Calculated properties

kesterite-type ZnAg2GeS4
functional: HSE06+D3
energy of formation: -0.5 eV/atom
measured: ZnAg2GeS4 (phase not stated): formation enthalpy = -449.2 kJ/mol (298 K)

barium cobalt fluoride (BaCoF4) in Cmc21, No. 36
functional: r2SCANh
energy of formation: -3.4 eV/atom

yttrium titanium oxide (Y2TiO5) in C2/c, No. 15
functional: r2SCAN+rVV10
energy of formation: -3.7 eV/atom

cubic AlP
functional: HSE06
energy of formation: -0.7 eV/atom
measured: formation enthalpy = -166.5 kJ/mol (single crystal, 298 K)

sodium copper gallium fluoride (Na2CuGaF7) in C2/c, No. 15
functional: r2SCAN+U
energy of formation: -2.7 eV/atom

Pu2IBr3 in C2/m, No. 12
functional: r2SCAN+rVV10
energy of formation: -1.7 eV/atom

C16H11NO2 in P-1
functional: r2SCAN+rVV10
energy of formation: -0.1 eV/atom

CuMo2O7 in P2/c
functional: r2SCAN+U
energy of formation: -1.6 eV/atom

HgZn2Te3 in Imm2
functional: r²SCAN
energy of formation: -0.4 eV/atom

NiSO4 in Cmcm
functional: r2SCAN+U
energy of formation: -1.5 eV/atom
measured: formation enthalpy = -873 kJ/mol (orthorhombic, 298 K)

manganese iron boride (MnFe3B4) in Pm, No. 6
functional: r²SCAN
energy of formation: -0.3 eV/atom

Ag3Si8H8I3 in P321, No. 150
functional: r²SCAN
energy of formation: 0.0 eV/atom

lithium plutonium oxide (Li5PuO6) in C2/m, No. 12
functional: r2SCAN+U
energy of formation: -2.3 eV/atom

sodium cadmium aluminum sulfide (NaCd2AlS4) in I-42m, No. 121
functional: LDA
remark: doubtful: it includes the strain energy of another functional's geometry
energy of formation: -1.0 eV/atom

tantalum silicide (Ta3Si) in Pnma, No. 62
functional: r²SCAN
energy of formation: -0.4 eV/atom
measured: Ta3Si (P42/n): formation enthalpy = -154 kJ/mol (298 K)

HfPdZn2 in F-43m
functional: PET-OMat-S (machine-learned potential)
energy of formation: -0.4 eV/atom

AgInS2O8 in C2/m
functional: SevenNet-0 (machine-learned potential)
energy of formation: -1.3 eV/atom

SrN2O6 in Pa-3, No. 205
functional: rev-vdW-DF2
energy of formation: -1.2 eV/atom
measured: formation enthalpy = -978 kJ/mol (298 K)

SrNiAg in P21/m
functional: r²SCAN
energy of formation: -0.1 eV/atom

Ba4Ga3Sn intermetallic in Pmm2, No. 25
functional: r²SCAN
energy of formation: -0.6 eV/atom

CsKAuSb in P21/m
functional: r²SCAN
energy of formation: -0.6 eV/atom

hafnium zirconium oxide (Hf3ZrO) in C2/c, No. 15
functional: r²SCAN
energy of formation: -1.2 eV/atom

lanthanum praseodymium iron germanide (LaPrFe2Ge6) in Pmn21, No. 31, 2 + 2 superlattice
functional: r²SCAN
remark: doubtful: it includes the strain energy of another functional's geometry
energy of formation: -0.5 eV/atom

B2 CuSc
functional: r²SCAN
energy of formation: -0.3 eV/atom

MgVPd2 intermetallic in P4/mmm, No. 123
functional: HSE06
energy of formation: -0.5 eV/atom

LaAuAl intermetallic in P-6m2, No. 187
functional: r²SCAN
energy of formation: -0.8 eV/atom

barium hafnium ruthenium arsenide (BaHfRuAs2) in I-4m2, No. 119
functional: r²SCAN
energy of formation: -1.0 eV/atom

C13H17NO2S in P-1, No. 2
functional: r2SCAN+rVV10
energy of formation: -0.2 eV/atom

K2YBiTe4 in P2/m
functional: r2SCAN+rVV10
energy of formation: -1.2 eV/atom

SnGe5SeTe5 in Pm, No. 6
functional: PET-OMat-S (machine-learned potential)
energy of formation: -0.1 eV/atom

Y6O8(O2) in C2/m
functional: r²SCAN
energy of formation: -3.6 eV/atom

LiMgPtSb in F-43m
functional: PBEsol
energy of formation: -0.6 eV/atom